r²SCAN run on rhombohedral ZnSiO3 in No. 161 finished: cell volume (hexagonal axes) = 251.1 Å³, number of atoms in the cell = 30
SG4 run on Zr2InMg in P4/mmm finished: cell volume (Z = 1) = 86.58 Å³
rVV10 run on orthorhombic C4H10N2O4 in No. 56 finished: cell volume = 677.0 Å³, number of formula units Z = 4
r²SCAN run on rhombohedral NaTi3W2N6 in No. 166 finished: cell volume (hexagonal axes) = 360.7 Å³, number of atoms in the cell = 36
PBE run on monoclinic In2NSb in No. 8 finished: cell volume (16 atoms) = 399.3 Å³, volume per atom = 24.95 Å³
r²SCAN run on CuAu-ordered GaAlAs2 in No. 115 finished: cell volume (4 atoms) = 91.71 Å³
HSE06 run on cubic NbAgCo4 in No. 216 (remark: doubtful) finished: cell volume (24 atoms) = 332.0 Å³
r²SCAN+rVV10 run on tetragonal IrCu8 in No. 139 finished: cell volume = 210.1 Å³, number of atoms in the cell = 18, volume per atom = 11.67 Å³